formula	space group	system	functional	remark	density of states within about 0.4 eV of the Fermi level [states/eV per atom]
Zn2CuRu	C2/m, No. 12	neutral vacant ruthenium site, calculated in a cell of 36 atoms	PBEsol	-	0.487
ZnPd9Nb2	P4/mmm, No. 123	neutral interstitial oxygen, calculated in a cell of 24 atoms	PBEsol	doubtful: the average over energy may be far from the value at the Fermi level itself, and can even change the other way	0.419
Y2PTe	P6_3/mmc, No. 194	tantalum atom occupying an yttrium lattice site, substituted fraction x = 1/16	PBEsol	-	0.377
TaTi2B6	P-31m, No. 162	neutral vacant titanium site, calculated in a cell of 54 atoms	optB88-vdW	-	0.189
CuRh3Y2	R-3m, No. 166	-	r²SCAN+rVV10	-	0.686
In4CuPd15	P4/mmm, No. 123	neutral vacant palladium site (site 3 of 6), calculated in a cell of 40 atoms	r²SCAN	-	0.738
BiSnAu	P-43m, No. 215	same cell size and shape as AgSnBi	TM	doubtful	0.504
Mo2NbSnS8	Amm2	-	r²SCAN	-	0.374
AlRu4Ti5	P4/mmm, No. 123	neutral titanium-on-aluminum antisite, calculated in a cell of 40 atoms	PBEsol	-	0.470
Zn8CuHf3	Cm, No. 8	-	AM05	-	0.608
In2Au3Ag3	C2, No. 5	+3% isotropic strain within the (001) plane	SOGGA	-	0.312
HfZrTi2N4	P4mm	Nb substituting for Ti (site 2 of 2), 1 in 8	r²SCAN	-	0.380